compound, symmetry, theory, remark, result
Mo₆PaS₈, "R3̄, #148", r²SCAN, -, "cell volume V (hexagonal axes, Z = 3) 816.3 Å³"
NbSSe, "P6̄m2, #187", LDA, -, cell volume V 118.3 Å³; number of formula units Z 2
alpha-Al₂O₃, "R3̄c, #167", "r²SCAN, at 300 K with vibrations", -, "cell volume V (hexagonal axes, Z = 6) 257.7 Å³; volume per atom 8.590 Å³"
Ru3NiAl6, Amm2, MACE-MPA-0 (machine-learned potential), -, cell volume V (Z = 2) 270.1 Å³
LiCN₅H₂, "P2₁/c, #14", r²SCAN+rVV10, -, cell volume V 332.3 Å³; number of atoms in the cell 36
SnAl₂SrO₆, "R32, #155", r²SCAN, -, "cell volume V (hexagonal axes, 30 atoms) 312.2 Å³"
V₃LaO₉, "C222₁, #20", HSEsol, -, cell volume V 827.3 Å³; number of atoms in the cell 52
SiO2, C2221, r²SCAN, -, cell volume V 358.6 Å³; number of atoms in the cell 24; volume per atom 14.94 Å³
Ca3Ga2N4, C2/c, r²SCAN, -, cell volume V (Z = 4) 491.0 Å³
RaSnF6, R-3, r²SCAN+D3(BJ), -, "cell volume V (hexagonal axes, Z = 3) 365.2 Å³"
LiCd2GaSe3S, Cc, r²SCAN, -, cell volume V (32 atoms) 805.6 Å³; volume per atom 25.17 Å³
Sn₃Fe₅, "P6₃/mcm, #193", r²SCAN, -, cell volume V 266.4 Å³; number of formula units Z 2
Au₄CuTa₅, "Cmmm, #65", GGA-PBEsol, -, cell volume V (20 atoms) 334.2 Å³; volume per atom 16.71 Å³
Ir₂Mg, "Cmcm, #63", r²SCAN+rVV10, -, cell volume V 174.6 Å³; number of atoms in the cell 12; volume per atom 14.55 Å³
HfRhPdGa, I-4m2, r²SCAN, -, cell volume V 124.9 Å³; number of formula units Z 2
PtPd₈Fe₂, "C2/m, #12", MACE-MPA-0 (machine-learned potential), -, cell volume V (Z = 2) 328.6 Å³
SiSn, "Pm3̄m, #221", r²SCAN, -, cell volume V 42.29 Å³; number of formula units Z 1
CuLi₇F₉, "Cm, #8", r²SCAN, -, cell volume V (Z = 2) 303.3 Å³; volume per atom 8.920 Å³
LiPO₂, "R3̄m, #166", GGA-PBE, -, "cell volume V (hexagonal axes, 12 atoms) 118.5 Å³"
NbAlAcNaO₆, "R3, #146", r²SCAN, -, "cell volume V (hexagonal axes, 30 atoms) 353.7 Å³"
CsLaTi2S6, P-6m2, GGA-PBEsol, -, cell volume V 211.2 Å³; number of atoms in the cell 10
Zr₄ZnMgO₁₀, "Amm2, #38", GGA-PBE, -, cell volume V (32 atoms) 442.4 Å³; volume per atom 13.83 Å³
AlCdSbTe, "R3m, #160", r²SCAN+rVV10, -, cell volume V (hexagonal axes) 759.8 Å³; number of atoms in the cell 24
HfSe₂Br₂, "C2/m, #12", MACE-MPA-0+D3(BJ) (machine-learned potential), -, cell volume V (20 atoms) 533.6 Å³
MoWTaP₃, "P6̄, #174", GGA-PBE, -, cell volume V (Z = 1) 90.01 Å³
AlZr4Se8, F-43m, r²SCAN, -, cell volume V 1275 Å³; number of atoms in the cell 52
hcp Pd, -, MEAM (force field), -, cell volume V (2 atoms) 29.46 Å³
KBa2H2I3, I4/mmm, r²SCAN, -, cell volume V (16 atoms) 552.2 Å³
Ca12V7TcO32, P1, r²SCAN, -, cell volume V (52 atoms) 663.5 Å³; volume per atom 12.76 Å³
HfZrN, Pmn21, GGA-PBE, -, cell volume V (Z = 2) 95.32 Å³; volume per atom 15.89 Å³
P₂Se₅, "P2₁/c, #14", revPBE, it relaxed far from the starting structure, cell volume V 1746 Å³; number of formula units Z 4; volume per atom 62.37 Å³
BiRuSe, "P2₁/c, #14", GGA-PBEsol, -, cell volume V 248.6 Å³; number of formula units Z 4; volume per atom 20.71 Å³